Computed values

TM predicts that Al5BP6 in C2/m has a conventional cell volume (24 atoms) of 368.3 Å³.
r2SCAN meta-GGA predicts that neodymium orthoferrite in R-3c has a unit cell volume (hexagonal axes, 30 atoms) of 353.1 Å³ and a volume per atom of 11.77 Å³.